- orpiment (arsenic trisulfide): HSE06 hybrid DFT unit-cell volume (20 atoms) 577.6 Å³
- LaIr3Zn2 (space group P6/mmm): DFT (PBEsol) unit-cell volume (6 atoms) 102.5 Å³
- orthorhombic Zn₂TiSe₂S₂ (space group Fmm2, orthorhombic): HISS unit-cell volume (Z = 4) 657.0 Å³, volume per atom 23.46 Å³
- rhombohedral Ca₂Cu₂Zn₁₅ (space group R3̄m, rhombohedral): DFT (PBEsol) unit-cell volume (hexagonal axes) 868.1 Å³, number of atoms in the cell 57
- rhombohedral NaTiS₂ (sodium titanium disulfide) (space group R3̄m, rhombohedral): DFT-LDA unit-cell volume (hexagonal axes, 12 atoms) 203.0 Å³
- MnPt2Al4 (space group R-3m): r²SCAN+rVV10 (remark: doubtful) unit-cell volume (hexagonal axes) 321.3 Å³, number of atoms in the cell 21, volume per atom 15.30 Å³
- Ba2SrZr3O9 (space group P4/mmm): rigid-ion Morse (force field) unit-cell volume (Z = 1) 219.7 Å³
- CsTl2NbTe4 (space group I-42m): DFT (PBEsol) unit-cell volume 601.3 Å³, number of atoms in the cell 16
- rhombohedral In₄P₂AsSb (space group R3m, rhombohedral): GFN1-xTB (tight binding) unit-cell volume (hexagonal axes) 687.1 Å³, number of formula units Z 3, volume per atom 28.63 Å³
- rhombohedral Mg₃ZnSe₂Te₂ (space group R3m, rhombohedral): DFT (PBEsol) unit-cell volume (hexagonal axes) 679.4 Å³, number of atoms in the cell 24
- trigonal NbTiN (space group P31m, trigonal): DFT (PBEsol) unit-cell volume 112.8 Å³, number of atoms in the cell 9
- Hf2C (space group P-3m1): HSEsol unit-cell volume 48.65 Å³, number of atoms in the cell 3
- Sr16Zr7TeO32 (space group P1): r²SCAN0 unit-cell volume (56 atoms) 858.5 Å³
- tetragonal LuPd (space group P4/nmm, tetragonal): r2SCAN meta-GGA unit-cell volume 86.20 Å³, number of formula units Z 2
- orthorhombic TiNb₂Mo₃ (space group Cmmm, orthorhombic): PET-OMat-S (machine-learned potential) unit-cell volume (Z = 2) 199.1 Å³
- rhombohedral ordered Ru₃Ge₀.₅Sn₀.₅ (space group R3̄m, rhombohedral): DFT-LDA (remark: doubtful) unit-cell volume (hexagonal axes) 340.1 Å³, number of atoms in the cell 24
- monoclinic NbOI₂ (niobium oxide diiodide) (space group C2, monoclinic): r²SCAN+D4 unit-cell volume (16 atoms) 442.9 Å³
- cubic Ba₃SrS₄ (space group Pm3̄m, cubic): PET-MAD-S 1.6 (machine-learned potential) unit-cell volume 254.7 Å³, number of formula units Z 1
- monoclinic BeCd₄Zn₃Te₈ (space group Pm, monoclinic): MACE-MPA-0+D3(BJ) (machine-learned potential) unit-cell volume 493.2 Å³, number of atoms in the cell 16
- tetragonal TlBaCaY(C₂O₄)₄·8H₂O (space group I4̄, tetragonal): r²SCAN+rVV10 unit-cell volume 1162 Å³, number of formula units Z 2, volume per atom 11.17 Å³
- cubic VCrMnGe (space group F4̄3m, cubic): DFT (PBEsol) (remark: doubtful) unit-cell volume (16 atoms) 192.4 Å³, volume per atom 12.03 Å³
- orthorhombic VSbO₄ (vanadium antimonate) (space group Pbcn, orthorhombic): r²SCAN+rVV10 unit-cell volume 314.4 Å³, number of atoms in the cell 24, volume per atom 13.10 Å³
- cubic Au₃Ga (space group Pm3̄m, cubic): PET-OMat-S (machine-learned potential) unit-cell volume 70.97 Å³, number of formula units Z 1
- monoclinic Ba₆Bi₃IBr₂ (space group C2/m, monoclinic): SevenNet-l3i5 (machine-learned potential) unit-cell volume 1060 Å³, number of formula units Z 2
- monoclinic AgInTeSe (space group Pc, monoclinic): r2SCAN meta-GGA unit-cell volume (16 atoms) 496.1 Å³, volume per atom 31.01 Å³
- cubic CaY₂O₄ (space group Fd3̄m, cubic): DFT (PBEsol) unit-cell volume (56 atoms) 866.8 Å³, volume per atom 15.48 Å³
- hexagonal LaTe (lanthanum monotelluride) (space group P6₃/mmc, hexagonal): r2SCAN meta-GGA unit-cell volume 140.2 Å³, number of formula units Z 2
- orthorhombic ZrTa₇Si₈ (space group Pmmm, orthorhombic): MACE-MPA-0 (machine-learned potential) unit-cell volume (16 atoms) 252.4 Å³
- monoclinic K₂CuNiCl₆ (space group P2₁/c, monoclinic): HSE06+D3 unit-cell volume 441.0 Å³, number of formula units Z 2
- Ga3AlBP5 (space group Imm2): GFN1-xTB (tight binding) unit-cell volume (20 atoms) 401.5 Å³
- monoclinic Ag₂Ga₂SeTe₃ (space group C2, monoclinic): MS0 unit-cell volume 459.8 Å³, number of atoms in the cell 16
- Tl2MnC2O6 (space group R-3): PBE+U unit-cell volume (hexagonal axes, Z = 3) 572.6 Å³